First-principles data

ordered Ba0.5Ca0.5O in Pnma, No. 62 / r²SCAN / S_vib at 50 K 4.8 J/(mol K) / S_vib at 100 K 16.0 J/(mol K) / S_vib at 200 K 37.6 J/(mol K) / S_vib at 298 K 54.2 J/(mol K) / S_vib at 600 K 86.8 J/(mol K) / S_vib at 1000 K 111.8 J/(mol K)
Cu2BS3 in Cc, No. 9 / r²SCAN / S_vib at 50 K 11.4 J/(mol K) / S_vib at 100 K 39.6 J/(mol K) / S_vib at 200 K 96.0 J/(mol K) / S_vib at 298 K 141.6 J/(mol K) / S_vib at 600 K 235.8 J/(mol K) / S_vib at 1000 K 309.6 J/(mol K)
Na2C3O2 in C2/c, No. 15 / r²SCAN / S_vib at 50 K 10.5 J/(mol K) / S_vib at 100 K 42.7 J/(mol K) / S_vib at 200 K 102.9 J/(mol K) / S_vib at 298 K 148.4 J/(mol K) / S_vib at 600 K 242.9 J/(mol K) / S_vib at 1000 K 322.7 J/(mol K)
Mn5O8 in C2/m, No. 12 / r2SCAN+U / S_vib at 50 K 8 J/(mol K) / S_vib at 100 K 38 J/(mol K) / S_vib at 200 K 121 J/(mol K) / S_vib at 298 K 204 J/(mol K) / S_vib at 600 K 394 J/(mol K) / S_vib at 1000 K 550 J/(mol K)
SrB2O4 in Pbcn / r²SCAN / S_vib at 50 K 9.1 J/(mol K) / S_vib at 100 K 32.9 J/(mol K) / S_vib at 200 K 79.1 J/(mol K) / S_vib at 298 K 116.2 J/(mol K) / S_vib at 600 K 203.7 J/(mol K) / S_vib at 1000 K 281.4 J/(mol K)
ZnSnSbP in I2_12_12_1, No. 24 / r2SCAN+rVV10 / S_vib at 50 K 20.8 J/(mol K) / S_vib at 100 K 53.6 J/(mol K) / S_vib at 200 K 106.4 J/(mol K) / S_vib at 298 K 142.0 J/(mol K) / S_vib at 600 K 209.2 J/(mol K) / S_vib at 1000 K 259.6 J/(mol K)
Cd2P3I in C2/c, No. 15 / r²SCAN / S_vib at 50 K 36.6 J/(mol K) / S_vib at 100 K 87.0 J/(mol K) / S_vib at 200 K 160.8 J/(mol K) / S_vib at 298 K 212.4 J/(mol K) / S_vib at 600 K 311.4 J/(mol K) / S_vib at 1000 K 386.4 J/(mol K)
Na4(AsO4)(OH) in Pnma / r²SCAN / S_vib at 50 K 19 J/(mol K) / S_vib at 100 K 69 J/(mol K) / S_vib at 200 K 169 J/(mol K) / S_vib at 298 K 248 J/(mol K) / S_vib at 600 K 409 J/(mol K) / S_vib at 1000 K 540 J/(mol K)
KYP4O12 in C2/c / r²SCAN / S_vib at 50 K 27 J/(mol K) / S_vib at 100 K 86 J/(mol K) / S_vib at 200 K 205 J/(mol K) / S_vib at 298 K 308 J/(mol K) / S_vib at 600 K 544 J/(mol K) / S_vib at 1000 K 751 J/(mol K)
beta-CrPO4 / r2SCAN+U / S_vib at 50 K 1.8 J/(mol K) / S_vib at 100 K 11.4 J/(mol K) / S_vib at 200 K 43.2 J/(mol K) / S_vib at 298 K 75.6 J/(mol K) / S_vib at 600 K 154.2 J/(mol K) / S_vib at 1000 K 223.2 J/(mol K)
Rb2GeSi3O9 in P63/m / r²SCAN / S_vib at 50 K 22 J/(mol K) / S_vib at 100 K 75 J/(mol K) / S_vib at 200 K 182 J/(mol K) / S_vib at 298 K 270 J/(mol K) / S_vib at 600 K 476 J/(mol K) / S_vib at 1000 K 651 J/(mol K)
RuAl6 in Cmcm, No. 63 / r²SCAN / S_vib at 50 K 10.5 J/(mol K) / S_vib at 100 K 44.1 J/(mol K) / S_vib at 200 K 118.3 J/(mol K) / S_vib at 298 K 176.4 J/(mol K) / S_vib at 600 K 290.5 J/(mol K) / S_vib at 1000 K 378.0 J/(mol K)
CoAuS2 in P6_3/mmc, No. 194 / r²SCAN / S_vib at 50 K 16.0 J/(mol K) / S_vib at 100 K 37.2 J/(mol K) / S_vib at 200 K 77.2 J/(mol K) / S_vib at 298 K 109.2 J/(mol K) / S_vib at 600 K 173.6 J/(mol K) / S_vib at 1000 K 223.2 J/(mol K)
ordered Zr0.25Ti0.75N in Pm-3m, No. 221 / r²SCAN / S_vib at 50 K 0.8 J/(mol K) / S_vib at 100 K 6.2 J/(mol K) / S_vib at 200 K 20.8 J/(mol K) / S_vib at 298 K 34.6 J/(mol K) / S_vib at 600 K 64.6 J/(mol K) / S_vib at 1000 K 88.8 J/(mol K)
CuZnF4 in C2/c, No. 15 / r²SCAN / S_vib at 50 K 12.6 J/(mol K) / S_vib at 100 K 42.6 J/(mol K) / S_vib at 200 K 103.2 J/(mol K) / S_vib at 298 K 150.6 J/(mol K) / S_vib at 600 K 246.6 J/(mol K) / S_vib at 1000 K 321.0 J/(mol K)
MnPd7 in Fm-3m, No. 225 / r²SCAN / S_vib at 50 K 27.2 J/(mol K) / S_vib at 100 K 98.4 J/(mol K) / S_vib at 200 K 212.0 J/(mol K) / S_vib at 298 K 286.4 J/(mol K) / S_vib at 600 K 422.4 J/(mol K) / S_vib at 1000 K 524.0 J/(mol K)
La2CuAlS5 in Cmc21 / r²SCAN / S_vib at 50 K 27.0 J/(mol K) / S_vib at 100 K 87.3 J/(mol K) / S_vib at 200 K 195.3 J/(mol K) / S_vib at 298 K 273.6 J/(mol K) / S_vib at 600 K 423.0 J/(mol K) / S_vib at 1000 K 535.5 J/(mol K)
GaAlS3 in Cc, No. 9 / r²SCAN / S_vib at 50 K 11.5 J/(mol K) / S_vib at 100 K 38.5 J/(mol K) / S_vib at 200 K 90.0 J/(mol K) / S_vib at 298 K 130.0 J/(mol K) / S_vib at 600 K 210.5 J/(mol K) / S_vib at 1000 K 272.5 J/(mol K)
MnV4O12 in C2, No. 5 / r2SCAN+U / S_vib at 50 K 32 J/(mol K) / S_vib at 100 K 92 J/(mol K) / S_vib at 200 K 218 J/(mol K) / S_vib at 298 K 325 J/(mol K) / S_vib at 600 K 566 J/(mol K) / S_vib at 1000 K 768 J/(mol K)
CaSn2N2 in R-3m, No. 166 / r2SCAN+rVV10 / S_vib at 50 K 11.5 J/(mol K) / S_vib at 100 K 38.5 J/(mol K) / S_vib at 200 K 89.0 J/(mol K) / S_vib at 298 K 128.5 J/(mol K) / S_vib at 600 K 208.5 J/(mol K) / S_vib at 1000 K 270.5 J/(mol K)
BaSrSi in Pnma, No. 62 / r²SCAN / S_vib at 50 K 24.6 J/(mol K) / S_vib at 100 K 58.2 J/(mol K) / S_vib at 200 K 103.5 J/(mol K) / S_vib at 298 K 132.0 J/(mol K) / S_vib at 600 K 183.3 J/(mol K) / S_vib at 1000 K 221.4 J/(mol K)
Sr3P2 in I-42d, No. 122 / r2SCAN+rVV10 / S_vib at 50 K 23.5 J/(mol K) / S_vib at 100 K 69.0 J/(mol K) / S_vib at 200 K 139.5 J/(mol K) / S_vib at 298 K 185.5 J/(mol K) / S_vib at 600 K 270.5 J/(mol K) / S_vib at 1000 K 333.5 J/(mol K)
Sr6TeSe3S2 in C2/m, No. 12 / r2SCAN+rVV10 / S_vib at 50 K 58 J/(mol K) / S_vib at 100 K 179 J/(mol K) / S_vib at 200 K 356 J/(mol K) / S_vib at 298 K 469 J/(mol K) / S_vib at 600 K 674 J/(mol K) / S_vib at 1000 K 827 J/(mol K)
Tb(HCO2)3 in R3m / r²SCAN / S_vib at 50 K 12 J/(mol K) / S_vib at 100 K 51 J/(mol K) / S_vib at 200 K 133 J/(mol K) / S_vib at 298 K 196 J/(mol K) / S_vib at 600 K 338 J/(mol K) / S_vib at 1000 K 467 J/(mol K)
RbScO2 in R-3m, No. 166 / r²SCAN / S_vib at 50 K 6.4 J/(mol K) / S_vib at 100 K 24.0 J/(mol K) / S_vib at 200 K 62.0 J/(mol K) / S_vib at 298 K 92.8 J/(mol K) / S_vib at 600 K 156.0 J/(mol K) / S_vib at 1000 K 205.6 J/(mol K)
BaGd2S4 in Pnma, No. 62 / r2SCAN+rVV10 / S_vib at 50 K 28.0 J/(mol K) / S_vib at 100 K 83.3 J/(mol K) / S_vib at 200 K 175.7 J/(mol K) / S_vib at 298 K 238.7 J/(mol K) / S_vib at 600 K 356.3 J/(mol K) / S_vib at 1000 K 444.5 J/(mol K)
WMn2B4 in Immm, No. 71 / r²SCAN / S_vib at 50 K 2.8 J/(mol K) / S_vib at 100 K 18.9 J/(mol K) / S_vib at 200 K 61.6 J/(mol K) / S_vib at 298 K 102.9 J/(mol K) / S_vib at 600 K 200.9 J/(mol K) / S_vib at 1000 K 284.2 J/(mol K)
ordered Sr0.5Ca0.5CuF4 in I-4, No. 82 / r²SCAN / S_vib at 50 K 15.6 J/(mol K) / S_vib at 100 K 49.2 J/(mol K) / S_vib at 200 K 113.4 J/(mol K) / S_vib at 298 K 162.0 J/(mol K) / S_vib at 600 K 258.6 J/(mol K) / S_vib at 1000 K 333.6 J/(mol K)
BaSbSe2F in P-1, No. 2 / r2SCAN+rVV10 / S_vib at 50 K 34.0 J/(mol K) / S_vib at 100 K 83.5 J/(mol K) / S_vib at 200 K 154.5 J/(mol K) / S_vib at 298 K 201.0 J/(mol K) / S_vib at 600 K 286.5 J/(mol K) / S_vib at 1000 K 349.5 J/(mol K)
AgPS3 in C2/m, No. 12 / r²SCAN / S_vib at 50 K 31.0 J/(mol K) / S_vib at 100 K 67.5 J/(mol K) / S_vib at 200 K 123.5 J/(mol K) / S_vib at 298 K 164.0 J/(mol K) / S_vib at 600 K 244.5 J/(mol K) / S_vib at 1000 K 306.5 J/(mol K)
K2Ca(SO4)2·H2O in P21/m / r²SCAN / S_vib at 50 K 32 J/(mol K) / S_vib at 100 K 102 J/(mol K) / S_vib at 200 K 224 J/(mol K) / S_vib at 298 K 318 J/(mol K) / S_vib at 600 K 525 J/(mol K) / S_vib at 1000 K 702 J/(mol K) [observed: standard entropy = 326 J/(mol K) for K2Ca(SO4)2(H2O) (syngenite, 298 K)]
Mn3VO8 in Cmc2_1, No. 36 / r2SCAN+U / S_vib at 50 K 5 J/(mol K) / S_vib at 100 K 25 J/(mol K) / S_vib at 200 K 91 J/(mol K) / S_vib at 298 K 163 J/(mol K) / S_vib at 600 K 335 J/(mol K) / S_vib at 1000 K 479 J/(mol K)